DFT (r2SCAN) predicts that Li2Mn2GaTe5 (lithium manganese gallium telluride) in No. 1 has a net moment of 9.0 μB per formula unit. DFT (r2SCAN) predicts that Cu6ZnFe2Ge3S12 in No. 82 has a net moment of 0.00 μB per formula unit. DFT (PBEsol) gives NpCuSbO in No. 129 (remark: another spin order may be lower) a net moment of 3.26 μB per formula unit. DFT (r2SCAN) predicts that KWMo2Te3 (potassium tungsten molybdenum telluride) in No. 11 has a net moment of 0.00 μB per formula unit. hybrid DFT (HSE06) predicts that tetragonal TlInTe2 has a net moment of 0.00 μB per formula unit. r2SCAN+rVV10 gives TaNbO4F2 in Pmmn a net moment of 0.00 μB per formula unit. r2SCAN+rVV10 predicts that CdAlBiTe (cadmium aluminum bismuth telluride) in No. 29 has a net moment of 0.00 μB per formula unit. r2SCAN+rVV10 predicts that Cu2SiSeO6 in No. 71 has a net moment of 0.00 μB per formula unit. DFT (r2SCAN) predicts that Fe5Al4Si (iron aluminum silicide) in No. 123 (remark: the magnetic order is undecided) has a net moment of 2.72 μB per formula unit. DFT (PBE) predicts that CoTeBr in No. 156 has a net moment of 0.00 μB per formula unit. DFT (r2SCAN) predicts that Ni6GaAs (nickel gallium arsenide) in No. 123 has a net moment of 0.39 μB per formula unit. DFT (PBEsol) gives B2 ScIr in Pm-3m a net moment of 0.00 μB per formula unit.